{"compound": "C10H8Hg2N6S4", "space_group": "#15", "method": "r2SCAN+rVV10 shifted to the HSE06 gap", "refractive index n (λ → ∞)": 1.93, "electronic dielectric constant": 3.72, "n(589 nm)": 1.99, "long-wavelength birefringence": 0.157, "refractive-index anisotropy at 589 nm": 0.189, "Abbe number Vd": 20}
{"compound": "C12H8N6", "space_group": "#14", "method": "r2SCAN+rVV10 shifted to the HSE06 gap", "refractive index n (λ → ∞)": 1.91, "electronic dielectric constant": 3.65, "n(589 nm)": 1.99, "long-wavelength birefringence": 0.519, "refractive-index anisotropy at 589 nm": 0.593, "Abbe number Vd": 14}